DFT-r2SCAN run on Ti2WRu5B2 (titanium tungsten ruthenium boride) (P4/mbm) finished: net magnetic moment = 0.00 μB per formula unit
AM05 run on BaZrNi10 (P6/mmm) (remark: another spin order may be lower) finished: net magnetic moment = 3.08 μB per formula unit
DFT-HSE06 run on intermetallic CoNi5 (P4/mmm) (remark: doubtful: the run may have ended in a false, metastable or unconverged electronic or spin state) finished: net magnetic moment = 5.81 μB per formula unit
DFT-r2SCAN run on Fe2Be (I4/mcm) finished: net magnetic moment = 4.90 μB per formula unit
DFT-PBEsol run on Ti3Co3GeSi2 (P-62m) finished: net magnetic moment = 0.00 μB per formula unit
DFT-PBEsol run on Mn2N (manganese nitride) (Pnnm) (remark: another spin order may be lower) finished: net magnetic moment = 3.49 μB per formula unit
DFT-r2SCAN run on Gd2VO4(PO4) (I-4m2) finished: net magnetic moment = 0.00 μB per formula unit
r2SCAN+rVV10 run on Ba2ScBi2 (Ibam) finished: net magnetic moment = 0.00 μB per formula unit
r2SCAN+U run on SrCa5Mn2As2F10 (R-3m) finished: net magnetic moment = 0.00 μB per formula unit
DFT-r2SCAN run on PuGeOSe2 (P21/m) finished: net magnetic moment = 4.39 μB per formula unit
DFT-r2SCAN run on SrCaO2 (strontium calcium oxide) (P4/mmm) finished: net magnetic moment = 0.00 μB per formula unit
r2SCAN+rVV10 run on AuSiNS (Pbca) finished: net magnetic moment = 0.00 μB per formula unit
HSEsol run on Mn2SeTe (P3m1) (remark: not the ground state) finished: net magnetic moment = 10.00 μB per formula unit
DFT-r2SCAN run on Pb3Mn3(TeO6)(PO4)2 (P321) (remark: the magnetic order is undecided) finished: net magnetic moment = 5.00 μB per formula unit
DFT-r2SCAN run on intermetallic Nb6VAl (Pm-3) finished: net magnetic moment = 1.24 μB per formula unit
DFT-r2SCAN run on NdFe2Ge2 (I4/mmm) (remark: 4f moments left out) finished: net magnetic moment = 5.36 μB per formula unit
DFT-r2SCAN run on CrTi4S8 (chromium titanium sulfide) (C2/m) finished: net magnetic moment = 0.00 μB per formula unit
HSEsol run on Hf2N2Te (P42/mmc) finished: net magnetic moment = 0.00 μB per formula unit
PBEsol+SOC run on Cd2Mn2SeTe3 (P3m1) (remark: another spin order may be lower) finished: net magnetic moment = 10.00 μB per formula unit
DFT-r2SCAN run on Y3Fe2Ge3 (yttrium iron germanide) (Cmcm) finished: net magnetic moment = 0.00 μB per formula unit
DFT-r2SCAN run on CsAsS2 (Cc) finished: net magnetic moment = 0.00 μB per formula unit
WC run on intermetallic MnFe5Ni6 (P4/mmm) (remark: another spin order may be lower) finished: net magnetic moment = 16.92 μB per formula unit
DFT-r2SCAN run on YCu4P3 (P4/nmm) finished: net magnetic moment = 0.00 μB per formula unit
r2SCAN+U run on Mn3O5(OH) (Pmn21) finished: net magnetic moment = 10.0 μB per formula unit